Calculated properties

| formula | symmetry | system | theory | distance from Co to its farthest first-shell neighbor [Å] | change in cell volume [%] |
|---|---|---|---|---|---|
| CoTeI | Pmmn, No. 59 | under 1 GPa | r2SCAN+rVV10 | 2.580 | -3.728 |